[r²SCAN + spin-orbit coupling] AlTi4N3 MAX phase, electron carriers (remark: The undoped crystal's own electrons and holes change the coefficient by 10 μV/K or more up to 10²¹ per cm³ at 300 K, up to 10²¹ at 600 K and up to 10²¹ at 900 K, and the second set's often at heavier doping and lower temperature too. Those values hang on the overlap, and on giving electrons and holes the same relaxation time. r2SCAN can close a real gap. HSE06 gives these bands no gap): Seebeck coefficient at 600 K and a carrier concentration of 1e+18 cm⁻³ = -30 μV K⁻¹, Seebeck coefficient at 600 K and a carrier concentration of 1e+19 cm⁻³ = -30 μV K⁻¹, Seebeck coefficient at 600 K and a carrier concentration of 1e+20 cm⁻³ = -34 μV K⁻¹, Seebeck coefficient at 600 K and a carrier concentration of 1e+21 cm⁻³ = -56 μV K⁻¹
[r²SCAN with HSE06 band edges] HfZrO4 (space group Cmmm), Ta on Zr's site (remark: further charges may be stable): transition level ε(0/+) measured from the VBM = 4.43 eV
[HSE06] KCuCl2 (space group I-42d) (remark: without LO-TO splitting): ω_max(Γ) = 245 cm^-1
[HSE06] FePd7 (space group Fm-3m): lowest Γ-point phonon frequency excluding acoustic modes (imaginary reported as negative) = 61.40 cm^-1
[r2SCAN] Fe4Pt4Ni (100) surface (space group I4/mmm), 8.1 Å film (remark: doubtful: it includes the strain energy of another functional's geometry): γ_surf = 2.22 J m-2
[r²SCAN+rVV10] C24H14N2 (space group P21): distance to the convex hull = 302 meV per atom, E_coh = 5.52 eV per atom, ρ = 1.35 g cm⁻³
[r2SCAN] Sr2MgRh3As4 (space group P-4m2) (remark: metallic, and in good metals electrons carry most of the heat): K/μ = 2.48, P-wave velocity VP = 4.70 km/s, S-wave velocity VS = 2.41 km/s, average sound speed v_avg = 2.70 km/s, characteristic Debye temperature Θ = 297 K, glass limit of κ_lat = 0.73 W/m·K
[HSE06 + spin-orbit coupling] CuGaTeSe (space group I212121): S (undoped, τ ∝ 1/DOS, 600 K) = -906 μV K⁻¹, S (undoped, τ ∝ 1/DOS, 900 K) = -606 μV K⁻¹
[r²SCAN+rVV10] lanthanum oxytelluride (101)/hexagonal molybdenum ditelluride (0001) stack: work of separation (WoS) = 0.406 J m-2, shortest interatomic distance across the interface = 3.41 angstrom, dipole potential step across the interface = -1.35 eV
[r²SCAN+U] GeW19O60 (space group P1): formation enthalpy = -2.12 eV per atom
[r2SCAN] NbW2Ir3 (space group P4/mmm): interband ε2 at 3 eV = 24, interband ε2 at 5 eV = 15
[r²SCAN, from the optical spectrum] Li2Ca3Sc4O8 (space group P-3m1): plasma frequency of the conduction electrons = 2.61 eV
[r2SCAN] spinel CdCr2Se4 (space group Fd-3m): Cd root mean square displacement (1D RMSD) at 298 K = 0.103 angstrom, Cr root mean square displacement (1D RMSD) at 298 K = 0.085 angstrom, Se root mean square displacement (1D RMSD) at 298 K = 0.089 angstrom
[r2SCAN] La6ScZn5 (space group Cmmm): volume-normalized absorption cross section of a small nanosphere in water (400–700 nm) = 18 μm²/μm³, volume-normalized absorption cross section of a small nanosphere in water (700–1350 nm) = 4.4 μm²/μm³
[r²SCAN+rVV10] AuTe2S (space group P-1): L* (CIELAB colour) = 78, CIE a* = -2, yellowness (b*) = 1, C* value in CIELAB color space = 2
[r2SCAN] V2CrRu (space group P4/mmm): g(EF) = 0.54 per eV per atom
[r²SCAN+U] MnTeO4 (space group P2/c): maximum spin moment within an atomic sphere = 4.17 Bohr magnetons
[r²SCAN+U] GdCo2CmO6 (space group Pmc21): mean atomic volume = 10.7 Å3/atom
[r²SCAN+rVV10] LaI3 (space group Cmcm): formation enthalpy = -1.77 eV per atom [experimental value: formation enthalpy = -668.9 kJ/mol, or -1.733 eV/atom (298 K)]
[r2SCAN] LuB2C2 (space group P4/mbm): average Bader charge of Lu = 1.85 e, average Bader charge of B = 1.74 e, average Bader charge of C = -2.66 e
[r²SCAN + spin-orbit coupling] Ca2Hf7O16 (space group R-3), electron carriers: Seebeck coefficient at room temperature and a carrier concentration of 1e+18 cm⁻³ = -731 μV K⁻¹, Seebeck coefficient at room temperature and a carrier concentration of 1e+19 cm⁻³ = -532 μV K⁻¹, Seebeck coefficient at room temperature and a carrier concentration of 1e+20 cm⁻³ = -334 μV K⁻¹, Seebeck coefficient at room temperature and a carrier concentration of 1e+21 cm⁻³ = -129 μV K⁻¹
[r²SCAN+rVV10] C18H28MnN6O2S2 (space group P-1): TCW = -1.3 K
[r²SCAN + spin-orbit coupling] CsAs3O8 (space group C2/c), electron carriers: Seebeck coefficient at 900 K and a carrier concentration of 1e+18 cm⁻³ = -552 μV K⁻¹, Seebeck coefficient at 900 K and a carrier concentration of 1e+19 cm⁻³ = -355 μV K⁻¹, Seebeck coefficient at 900 K and a carrier concentration of 1e+20 cm⁻³ = -172 μV K⁻¹
[r2SCAN] CsRbNiCl5 (space group Imm2): GH = 6.63 GPa, aggregate Young's modulus Y (VRH) = 17.09 GPa, largest atomic spin magnetic moment = 0.837 Bohr magnetons, energy of mixing ΔE_mix (reference states: Cs2NiCl5 and Rb2NiCl5, both in space group I4mm) = 4.246 meV per atom, VRH Poisson's ratio = 0.289, polycrystalline longitudinal elastic wave velocity vl = 2.719 km/s